DFT results

Crystal	Space group	Method	Remark	Dissociative adsorption barrier of gas-phase NH3 (r2SCAN) [eV]
Ge3Sc5 (0001) surface	P63/mcm	r2SCAN	on (0001), with the saddle 0.39 eV below the gas	0.00